First-principles data

orthorhombic GaInS3 (Cmc21, No. 36) by DFT (LDA) -> conventional cell volume (Z = 4) 428.2 Å³
tetragonal HgLi8 (I4/mmm, No. 139) by DFT (r2SCAN) -> conventional cell volume (Z = 2) 333.4 Å³, volume per atom 18.52 Å³
Ti4N3 (I4/mmm) by DFT (r2SCAN) -> conventional cell volume (Z = 2) 150.5 Å³
cubic ordered Al0.25Ga0.75P (P-43m, No. 215) by PET-MAD-S 1.6 (machine-learned potential) -> conventional cell volume (8 atoms) 162.5 Å³
tetragonal Ni3CuO4 (I4/mmm, No. 139) by DFT (r2SCAN) -> conventional cell volume 145.4 Å³, number of formula units Z 2, volume per atom 9.090 Å³
trigonal IrSr6O (P-31m, No. 162) by hybrid DFT (HSE06) -> conventional cell volume 323.1 Å³, number of formula units Z 1
rhombohedral Sn3Se2Br2 (R-3m, No. 166) by r2SCAN+rVV10 -> conventional cell volume (hexagonal axes, 21 atoms) 624.5 Å³
(C4H4N2)(C2Cl2) (P-1) by r2SCAN+D4 -> conventional cell volume 185.5 Å³, number of formula units Z 1
rhombohedral CsSbF6 (cesium hexafluoroantimonate) (R-3, No. 148) by r2SCANh -> conventional cell volume (hexagonal axes, Z = 3) 433.0 Å³, volume per atom 18.04 Å³
LiPb2GaCl6 (R3) by r2SCAN+rVV10 -> conventional cell volume (hexagonal axes, Z = 3) 832.8 Å³, volume per atom 27.76 Å³
TaNbCo4 (P-6m2) by MACE-MPA-0 (machine-learned potential) -> conventional cell volume 307.4 Å³, number of formula units Z 4, volume per atom 12.81 Å³
hexagonal Ge3Hf3N8 (P-6, No. 174) by DFT (PBEsol) -> conventional cell volume 204.3 Å³, number of formula units Z 1